First-principles data

[r2SCAN + SOC] PbRbClF₂ (No. 63): spin splitting ΔE_VB = 0.00 meV, spin-splitting parameter α of the valence band = 0.00 eV Å, magnitude of the conduction-band spin splitting = 0.00 meV, conduction-band spin-splitting constant α = 0.00 eV Å
[r2SCAN + SOC] SrLaON (P4/mmm): spin splitting ΔE_VB = 0.00 meV, spin-splitting parameter α of the valence band = 0.00 eV Å, magnitude of the conduction-band spin splitting = 0.00 meV, conduction-band spin-splitting constant α = 0.00 eV Å
[r2SCAN + SOC] phenacite (beryllium orthosilicate): spin splitting ΔE_VB = 0.00 meV, spin-splitting parameter α of the valence band = 0.00 eV Å, magnitude of the conduction-band spin splitting = 0.00 meV, conduction-band spin-splitting constant α = 0.00 eV Å
[r2SCAN + SOC] C₁₀H₁₄Br₂ClN (No. 2): spin splitting ΔE_VB = 0.00 meV, spin-splitting parameter α of the valence band = 0.00 eV Å, magnitude of the conduction-band spin splitting = 0.00 meV, conduction-band spin-splitting constant α = 0.00 eV Å
[r2SCAN + SOC] NH₄AuWSe₄ (No. 82): spin splitting ΔE_VB = 23 meV, magnitude of the conduction-band spin splitting = 15 meV, conduction-band spin-splitting constant α = 0.17 eV Å
[r2SCAN + SOC] ZrCaCsF₇ (No. 63): spin splitting ΔE_VB = 0.00 meV, spin-splitting parameter α of the valence band = 0.00 eV Å, magnitude of the conduction-band spin splitting = 0.00 meV, conduction-band spin-splitting constant α = 0.00 eV Å
[r2SCAN + SOC] Ba₃GeO₅ (No. 140): spin splitting ΔE_VB = 0.00 meV, spin-splitting parameter α of the valence band = 0.00 eV Å, magnitude of the conduction-band spin splitting = 0.00 meV, conduction-band spin-splitting constant α = 0.00 eV Å
[r2SCAN + SOC] SiPN3 (P21): spin splitting ΔE_VB = 0.00 meV, magnitude of the conduction-band spin splitting = 4 meV
[r2SCAN + SOC] TlS₂IO₈ (No. 12): spin splitting ΔE_VB = 0.00 meV, spin-splitting parameter α of the valence band = 0.00 eV Å, magnitude of the conduction-band spin splitting = 0.00 meV, conduction-band spin-splitting constant α = 0.00 eV Å
[r2SCAN + SOC] C₃H₇ClOSn (No. 14): spin splitting ΔE_VB = 0.00 meV, spin-splitting parameter α of the valence band = 0.00 eV Å, magnitude of the conduction-band spin splitting = 0.00 meV, conduction-band spin-splitting constant α = 0.00 eV Å
[r2SCAN + SOC] CdC₄N₂H₄Cl₂ (No. 12): spin splitting ΔE_VB = 0.00 meV, spin-splitting parameter α of the valence band = 0.00 eV Å, magnitude of the conduction-band spin splitting = 0.00 meV, conduction-band spin-splitting constant α = 0.00 eV Å
[r2SCAN + SOC] Na2GeAs2 (Ibam): spin splitting ΔE_VB = 0.00 meV, spin-splitting parameter α of the valence band = 0.00 eV Å, magnitude of the conduction-band spin splitting = 0.00 meV, conduction-band spin-splitting constant α = 0.00 eV Å
[r2SCAN + SOC] K₂RbBAs₂ (No. 15): spin splitting ΔE_VB = 0.00 meV, spin-splitting parameter α of the valence band = 0.00 eV Å, magnitude of the conduction-band spin splitting = 0.00 meV, conduction-band spin-splitting constant α = 0.00 eV Å
[r2SCAN + SOC] GaLiOS (No. 26): spin splitting ΔE_VB = 0.00 meV, magnitude of the conduction-band spin splitting = 0.00 meV
[r2SCAN + SOC] Rb2ZnPt2O6 (C2/m): spin splitting ΔE_VB = 0.00 meV, spin-splitting parameter α of the valence band = 0.00 eV Å, magnitude of the conduction-band spin splitting = 0.00 meV, conduction-band spin-splitting constant α = 0.00 eV Å
[r2SCAN + SOC] Bi₂CaF₈ (No. 139): spin splitting ΔE_VB = 0.00 meV, spin-splitting parameter α of the valence band = 0.00 eV Å, magnitude of the conduction-band spin splitting = 0.00 meV, conduction-band spin-splitting constant α = 0.00 eV Å
[r2SCAN + SOC] zinc orthoarsenite (No. 55): spin splitting ΔE_VB = 0.00 meV, spin-splitting parameter α of the valence band = 0.00 eV Å, magnitude of the conduction-band spin splitting = 0.00 meV, conduction-band spin-splitting constant α = 0.00 eV Å
[r2SCAN + SOC] Ba2ZnTe2F2 (P-4m2): spin splitting ΔE_VB = 2 meV, spin-splitting parameter α of the valence band = 0.13 eV Å, magnitude of the conduction-band spin splitting = 4 meV, conduction-band spin-splitting constant α = 0.26 eV Å
[r2SCAN + SOC] AlKSiS₄ (No. 82): spin splitting ΔE_VB = 0.00 meV, magnitude of the conduction-band spin splitting = 6 meV
[r2SCAN + SOC] thallium monofluoride (No. 57): spin splitting ΔE_VB = 0.00 meV, spin-splitting parameter α of the valence band = 0.00 eV Å, magnitude of the conduction-band spin splitting = 0.00 meV, conduction-band spin-splitting constant α = 0.00 eV Å
[r2SCAN + SOC] CeK₂Br₄F₂ (No. 12): spin splitting ΔE_VB = 0.00 meV, spin-splitting parameter α of the valence band = 0.00 eV Å, magnitude of the conduction-band spin splitting = 0.00 meV, conduction-band spin-splitting constant α = 0.00 eV Å
[r2SCAN + SOC] C₄H₃N₅O₃ (No. 14): spin splitting ΔE_VB = 0.00 meV, spin-splitting parameter α of the valence band = 0.00 eV Å, magnitude of the conduction-band spin splitting = 0.00 meV, conduction-band spin-splitting constant α = 0.00 eV Å
[r2SCAN + SOC] Ra2OCl2 (Ibam): spin splitting ΔE_VB = 0.00 meV, spin-splitting parameter α of the valence band = 0.00 eV Å, magnitude of the conduction-band spin splitting = 0.00 meV, conduction-band spin-splitting constant α = 0.00 eV Å
[r2SCAN + SOC] Rb₂BaC₂O₆ (No. 166): spin splitting ΔE_VB = 0.00 meV, spin-splitting parameter α of the valence band = 0.00 eV Å, magnitude of the conduction-band spin splitting = 0.00 meV, conduction-band spin-splitting constant α = 0.00 eV Å
[r2SCAN + SOC] Na₂PbB₂O₆ (No. 148): spin splitting ΔE_VB = 0.00 meV, spin-splitting parameter α of the valence band = 0.00 eV Å, magnitude of the conduction-band spin splitting = 0.00 meV, conduction-band spin-splitting constant α = 0.00 eV Å
[r2SCAN + SOC] pyrite-type osmium(IV) sulfide: spin splitting ΔE_VB = 0.00 meV, spin-splitting parameter α of the valence band = 0.00 eV Å, magnitude of the conduction-band spin splitting = 0.00 meV, conduction-band spin-splitting constant α = 0.00 eV Å
[r2SCAN + SOC] Sr₂ZnB₂O₆ (No. 12): spin splitting ΔE_VB = 0.00 meV, spin-splitting parameter α of the valence band = 0.00 eV Å, magnitude of the conduction-band spin splitting = 0.00 meV, conduction-band spin-splitting constant α = 0.00 eV Å
[r2SCAN + SOC] C₆H₈Cl₂N₄O₈ (No. 14): spin splitting ΔE_VB = 0.00 meV, spin-splitting parameter α of the valence band = 0.00 eV Å, magnitude of the conduction-band spin splitting = 0.00 meV, conduction-band spin-splitting constant α = 0.00 eV Å
[r2SCAN + SOC] TeS2 (C2): spin splitting ΔE_VB = 52 meV, magnitude of the conduction-band spin splitting = 75 meV, conduction-band spin-splitting constant α = 0.46 eV Å
[r2SCAN + SOC] Tl₂RbCsCl₄ (No. 10): spin splitting ΔE_VB = 0.00 meV, spin-splitting parameter α of the valence band = 0.00 eV Å, magnitude of the conduction-band spin splitting = 0.00 meV, conduction-band spin-splitting constant α = 0.00 eV Å
[r2SCAN + SOC] SrAgNaBr₄ (No. 74): spin splitting ΔE_VB = 0.00 meV, spin-splitting parameter α of the valence band = 0.00 eV Å, magnitude of the conduction-band spin splitting = 0.00 meV, conduction-band spin-splitting constant α = 0.00 eV Å
[r2SCAN + SOC] ScSe₂H (No. 31): spin splitting ΔE_VB = 0.00 meV, magnitude of the conduction-band spin splitting = 1 meV